DFT results

With MEAM (force field), we obtain for Mn2Fe3 (space group #69) a unit cell volume (Z = 4) of 238.9 Å³. Calculations on Mn2SnSb (space group #187) with r2SCAN yield a unit cell volume of 84.36 Å³, a number of formula units Z of 1 and a volume per atom of 21.09 Å³. With OFR2, we obtain for SrCa2Si (space group #123) a unit cell volume (Z = 1) of 134.5 Å³ and a volume per atom of 33.62 Å³. With MACE-MPA-0 (machine-learned potential), we obtain for ZrPtAg (space group #107) a unit cell volume of 112.0 Å³ and a number of formula units Z of 2.